First-principles data

ordered NaI0.2Br0.8 [I4/mmm] by r²SCAN+rVV10 => electron effective mass 0.33 electron masses
BaSn2O3 [Imma] by HLE16 => electron effective mass 0.47 electron masses
AlInScN3 [P3m1] by r²SCAN+rVV10 => electron effective mass 0.57 electron masses
Ca2N2I [C2/c] by r2SCAN => electron effective mass 1.20 electron masses
HfCu2MgTe4 [I-42m] by r²SCAN+rVV10 => electron effective mass 0.44 electron masses
ScLa2K3S6 [C2/m] by r²SCAN+rVV10 => electron effective mass 0.78 electron masses
CoY6Br10 [P-1] by r²SCAN+rVV10 => electron effective mass 31.00 electron masses
ZnPb3STe3 [Amm2] by PBEsol => electron effective mass 0.18 electron masses
TlCl2 [I4_1/a] by r²SCAN+rVV10 => electron effective mass 1.30 electron masses
CaOCl [C2/m] by v2-sregTM (remark: doubtful) => electron effective mass 1.28 electron masses
C18H12ClN5 [P-1] by r²SCAN+rVV10 => electron effective mass 4.00 electron masses
Rb3Mn2Cl2F5 [I4/mmm] by r²SCAN+U => electron effective mass 0.48 electron masses
AgCO2 [P2_1/c] by r2SCAN => electron effective mass 3.70 electron masses
In4AlP4Sb [Imm2], at 2 GPa by PBEsol => electron effective mass 0.07 electron masses
MoCeO4Cl [P2_1/c] by r²SCAN+U => electron effective mass 4.10 electron masses
ZnCdMgTe3 [P6_3mc] by PBEsol => electron effective mass 0.10 electron masses
Ca3LaP2N [Immm] by r2SCAN => electron effective mass 0.38 electron masses
Li3BrCl2 [Fdd2] by r2SCAN => electron effective mass 0.49 electron masses
Ag3YSe3 [R-3] by r2SCAN => electron effective mass 0.18 electron masses
Sc2CaSiN4 [Cmcm] by r2SCAN => electron effective mass 0.49 electron masses
CsCrTeO6 [P312], at 5 GPa by HSE06 => electron effective mass 3.57 electron masses
ordered InP0.75As0.25 [P3m1] by r²SCAN+SOC => electron effective mass 0.06 electron masses
ScIn2Al2Sb5 [R3m] by PBEsol (remark: doubtful: the gap is so narrow that the bands may be inverted) => electron effective mass 3.87 electron masses
PbLi4O4 [Cmcm] by r2SCAN => electron effective mass 0.54 electron masses
InGaAl3P5 [R3m] by r²SCAN+D3(BJ) => electron effective mass 0.36 electron masses
NpCoTlS3 [Cmcm] by r2SCAN => electron effective mass 3.60 electron masses
GaInHgSe4 [I-4] by r²SCAN+rVV10 => electron effective mass 0.13 electron masses
FeLiBO3 [P1] by r²SCAN+U => electron effective mass 0.88 electron masses
MnPb4Se2Te3 [I4mm] by r2SCAN (remark: not the ground state) => electron effective mass 0.31 electron masses
AsSe6IF6 [P2/c] by r²SCAN+rVV10 => electron effective mass 1.20 electron masses
Sn2Cs4Cl4IBr3 [Amm2] by PBEsol => electron effective mass 0.24 electron masses
U2PaRb3O9 [P-3m1] by r2SCAN => electron effective mass 5.70 electron masses